Simulation summary

Compound, Symmetry, Case, Method, Result, experiment
MnZrV2O8, I-4m2, -, "PBEsol, harmonic", "ratio of upper to lower edge frequency of the lowest phonon band gap (PBEsol, 1 if no gap) 1.01; zero-point vibrational energy calculated with PBEsol 69.6 meV atom⁻¹; vibrational contribution to the entropy at T = 298 K from DFT-PBEsol 244 J/(mol K)", -
indium(II) sulfide (InS), No. 58, element: In, "PBEsol, harmonic", "ratio of upper to lower edge frequency of the lowest phonon band gap (PBEsol, 1 if no gap) 1.25; zero-point vibrational energy calculated with PBEsol 31.6 meV atom⁻¹; vibrational contribution to the entropy at T = 298 K from DFT-PBEsol 71.4 J/(mol K); PBEsol indium phonon band center 109 cm^-1; PBEsol average force constant of indium 116 N/m; 1D u_rms (In, 0 K, PBEsol) 0.0435 Å", standard entropy 67 J/(mol K) (298.15 K)
NaLuO₂, No. 166, element: Na, "PBEsol, harmonic", "ratio of upper to lower edge frequency of the lowest phonon band gap (PBEsol, 1 if no gap) 1; zero-point vibrational energy calculated with PBEsol 51.3 meV atom⁻¹; vibrational contribution to the entropy at T = 298 K from DFT-PBEsol 94.4 J/(mol K); PBEsol sodium phonon band center 191 cm^-1; PBEsol average force constant of sodium 53 N/m; 1D u_rms (Na, 0 K, PBEsol) 0.0643 Å", -
RuOsTe₄, No. 10, -, "PBEsol, harmonic", "ratio of upper to lower edge frequency of the lowest phonon band gap (PBEsol, 1 if no gap) 1; zero-point vibrational energy calculated with PBEsol 30.3 meV atom⁻¹; vibrational contribution to the entropy at T = 298 K from DFT-PBEsol 198.6 J/(mol K); vibrational heat capacity at 298 K from PBEsol harmonic phonon calculations 141.6 J/(mol K)", -
CaRh₂Si₂, No. 139, -, "PBEsol, harmonic", "ratio of upper to lower edge frequency of the lowest phonon band gap (PBEsol, 1 if no gap) 1.47; zero-point vibrational energy calculated with PBEsol 44.5 meV atom⁻¹; vibrational contribution to the entropy at T = 298 K from DFT-PBEsol 126.0 J/(mol K)", -
Cs2LiAlCl6, Fm-3m, -, "PBEsol, harmonic", "ratio of upper to lower edge frequency of the lowest phonon band gap (PBEsol, 1 if no gap) 1.23; zero-point vibrational energy calculated with PBEsol 27.2 meV atom⁻¹; vibrational contribution to the entropy at T = 298 K from DFT-PBEsol 386 J/(mol K); vibrational heat capacity at 298 K from PBEsol harmonic phonon calculations 237 J/(mol K); DFT-PBEsol octahedral libration (tilt) frequency (imaginary values given as negative) 75 cm^-1", -
Li₂TbO₂, No. 139, -, "PBEsol, harmonic", "ratio of upper to lower edge frequency of the lowest phonon band gap (PBEsol, 1 if no gap) 1; zero-point vibrational energy calculated with PBEsol 69.4 meV atom⁻¹; vibrational contribution to the entropy at T = 298 K from DFT-PBEsol 87.5 J/(mol K)", -
CsMg₄P₃, No. 123, element: Cs, "PBEsol, harmonic", "ratio of upper to lower edge frequency of the lowest phonon band gap (PBEsol, 1 if no gap) 1; zero-point vibrational energy calculated with PBEsol 39.1 meV atom⁻¹; vibrational contribution to the entropy at T = 298 K from DFT-PBEsol 242.4 J/(mol K); PBEsol cesium phonon band center 45 cm^-1; PBEsol average force constant of cesium 17 N/m; 1D u_rms (Cs, 0 K, PBEsol) 0.0548 Å", -
CsCuSe, No. 63, element: Cu, "PBEsol, harmonic", "ratio of upper to lower edge frequency of the lowest phonon band gap (PBEsol, 1 if no gap) 1.28; zero-point vibrational energy calculated with PBEsol 19.6 meV atom⁻¹; vibrational contribution to the entropy at T = 298 K from DFT-PBEsol 147.6 J/(mol K); vibrational heat capacity at 298 K from PBEsol harmonic phonon calculations 72.3 J/(mol K); PBEsol copper phonon band center 143 cm^-1; 1D u_rms (Cu, 298 K, PBEsol) 0.159 Å", -
U2V, P6/mmm, -, "PBEsol, harmonic", "ratio of upper to lower edge frequency of the lowest phonon band gap (PBEsol, 1 if no gap) 1; zero-point vibrational energy calculated with PBEsol 27.9 meV atom⁻¹; vibrational contribution to the entropy at T = 298 K from DFT-PBEsol 106.8 J/(mol K)", -
BaCa₂As₂, No. 164, -, "PBEsol, harmonic", "ratio of upper to lower edge frequency of the lowest phonon band gap (PBEsol, 1 if no gap) 1; zero-point vibrational energy calculated with PBEsol 24.5 meV atom⁻¹; vibrational contribution to the entropy at T = 298 K from DFT-PBEsol 197.0 J/(mol K); vibrational heat capacity at 298 K from PBEsol harmonic phonon calculations 120.0 J/(mol K)", -
LiBeBr₃, No. 12, -, "PBEsol, harmonic", "ratio of upper to lower edge frequency of the lowest phonon band gap (PBEsol, 1 if no gap) 1.15; zero-point vibrational energy calculated with PBEsol 36.4 meV atom⁻¹; vibrational contribution to the entropy at T = 298 K from DFT-PBEsol 177.5 J/(mol K)", -
Na3Co2AlO6, C2/m, -, "PBEsol, harmonic", "ratio of upper to lower edge frequency of the lowest phonon band gap (PBEsol, 1 if no gap) 1; zero-point vibrational energy calculated with PBEsol 72.5 meV atom⁻¹; vibrational contribution to the entropy at T = 298 K from DFT-PBEsol 181 J/(mol K); vibrational heat capacity at 298 K from PBEsol harmonic phonon calculations 222 J/(mol K)", -
zinc tin diarsenide (ZnSnAs₂), No. 115, element: Sn, "PBEsol, harmonic", "ratio of upper to lower edge frequency of the lowest phonon band gap (PBEsol, 1 if no gap) 1; zero-point vibrational energy calculated with PBEsol 28.7 meV atom⁻¹; vibrational contribution to the entropy at T = 298 K from DFT-PBEsol 146.8 J/(mol K); vibrational heat capacity at 298 K from PBEsol harmonic phonon calculations 94.4 J/(mol K); PBEsol tin phonon band center 131 cm^-1; 1D u_rms (Sn, 298 K, PBEsol) 0.100 Å", "ZnSnAs2 (I-42d): standard entropy 163.7 J/(mol K), heat capacity 96.4 J/(mol K)"
KAg2F2, R-3m, element: Ag, "PBEsol, harmonic", "ratio of upper to lower edge frequency of the lowest phonon band gap (PBEsol, 1 if no gap) 1; zero-point vibrational energy calculated with PBEsol 27.1 meV atom⁻¹; vibrational contribution to the entropy at T = 298 K from DFT-PBEsol 197.0 J/(mol K); vibrational heat capacity at 298 K from PBEsol harmonic phonon calculations 118.5 J/(mol K); PBEsol silver phonon band center 87 cm^-1; 1D u_rms (Ag, 298 K, PBEsol) 0.173 Å", -
HfGe, No. 63, element: Ge, "PBEsol, harmonic", "ratio of upper to lower edge frequency of the lowest phonon band gap (PBEsol, 1 if no gap) 1.06; zero-point vibrational energy calculated with PBEsol 28.6 meV atom⁻¹; vibrational contribution to the entropy at T = 298 K from DFT-PBEsol 71.4 J/(mol K); PBEsol germanium phonon band center 193 cm^-1; PBEsol average force constant of germanium 172 N/m; 1D u_rms (Ge, 0 K, PBEsol) 0.0377 Å", -